Computed values

[r2SCAN] InBiTeO6 (space group #163): average volume per atom = 13.8 A^3/atom
[PBEsol] Zn2SnSiN4 (space group I-4), +1% biaxial strain in the (001) plane: static ε_r = 11.5
[PET-OMat-S (machine-learned potential)] ZnPdCoO4 (space group #74) (remark: without LO-TO splitting): highest phonon wavenumber at q = 0 (without LO–TO splitting) = 598 1/cm
[r2SCAN+SOC] Cu2SrSiSe4 (space group #23) (remark: The undoped crystal's own electrons and holes change the coefficient by 10 μV/K or more up to 10¹⁸ per cm³ at 900 K, and the second set's often at heavier doping and lower temperature too. Those values hang on the gap, and on giving electrons and holes the same relaxation time. r2SCAN usually makes a gap too narrow. HSE06 gives these bands a gap of 1.31 eV): undoped c-axis Seebeck coefficient at 300 K = -275 uV/K, undoped c-axis Seebeck coefficient at 600 K = -174 uV/K, undoped c-axis Seebeck coefficient at 900 K = -137 uV/K
[HSE06] AgCdF6 (space group P-1): calculated band gap E_g = 1.84 eV
[r2SCAN] Rh3Y4 (space group #166): wavelength of the reflectance dip = 410 nm, reflectance at the dip = 35 %
[r2SCAN] Y6FeBi2 (space group P-62m): magnetic moment = 0.05 μ_B/atom
[r2SCAN shifted to the HSE06 gap] Sr2NO6H3 (space group #189): zero-frequency electronic refractive index = 1.65, clamped-ion dielectric permittivity ε(∞) = 2.72, n(589 nm) = 1.67, long-wavelength birefringence = 0.129, optical birefringence at 589 nm = 0.139, V-number = 51
[r2SCAN with HSE06 band edges] xenotime-type ScPO4, Al atom occupying a Sc lattice site (AlSc) (remark: further charges may be stable): 0–0 transition energy for electron capture starting from charge state +1 = 5.93 eV, reorganization energy for electron capture by the q = +1 defect = 1.20 eV, mean phonon energy ħω for electron capture at q = +1 = 82 meV, lower limit of the Huang-Rhys parameter for electron capture at q = +1 = 14.6, classical CC-diagram barrier to nonradiative electron trapping by a defect of charge +1 = 4.66 eV, luminescence band maximum for radiative capture of an electron by the defect with charge +1 = 4.73 eV
[r2SCAN] RuDy2Tb (space group #62), (100) slab: E_surf = 1.15 J/m²
[MACE-MPA-0 (machine-learned potential)] RhMgSr2O6 (space group #87) (remark: not the ground state): average volume per atom = 12.7 A^3/atom
[r2SCAN] PbPd8 (space group #139): average volume per atom = 15.7 A^3/atom